Simulation summary

crystal	space group	functional	remark	result
Fr3MgH5	No. 140	r2SCAN+rVV10	-	convex hull distance ΔE_hull 0.0 meV atom⁻¹; ρ 5.17 g/cm3; E_form (SOC) -0.303 eV atom⁻¹
CaMg8Ag4	No. 139	DFT (r2SCAN)	metallic, and in good metals electrons carry most of the heat	B/G 2.14; P-wave velocity VP 4.60 km s⁻¹; transverse sound velocity 2.47 km s⁻¹; average sound velocity 2.76 km s⁻¹; Debye temperature TD 298 K; amorphous limit of the lattice thermal conductivity 0.70 W/(m K)